First-principles data

Compound; Space group; Theory; Result
BaPdF4; I4/mcm; r2SCAN + SOC; "valence-band spin-splitting energy 0.00 meV; valence-band linear Rashba/Dresselhaus spin-splitting coefficient 0.00 eV Å; spin-orbit-induced spin splitting in the conduction band 0.00 meV; coefficient α of the linear-in-k spin splitting in the conduction band 0.00 eV Å"
CsKTeO3; P-3m1; r2SCAN + SOC; "valence-band spin-splitting energy 0.00 meV; valence-band linear Rashba/Dresselhaus spin-splitting coefficient 0.00 eV Å; spin-orbit-induced spin splitting in the conduction band 0.00 meV; coefficient α of the linear-in-k spin splitting in the conduction band 0.00 eV Å"
Rb3NbTe2Se2; Fmm2; r2SCAN + SOC; "valence-band spin-splitting energy 3 meV; valence-band linear Rashba/Dresselhaus spin-splitting coefficient 0.06 eV Å; spin-orbit-induced spin splitting in the conduction band 0.00 meV; coefficient α of the linear-in-k spin splitting in the conduction band 0.09 eV Å"
ordered KSn0.5Ge0.5Br3; R3; r2SCAN + SOC; "valence-band spin-splitting energy 0.00 meV; valence-band linear Rashba/Dresselhaus spin-splitting coefficient 0.23 eV Å; spin-orbit split-off energy of the conduction band 0.29 eV; spin-orbit-induced spin splitting in the conduction band 0.00 meV; coefficient α of the linear-in-k spin splitting in the conduction band 0.09 eV Å"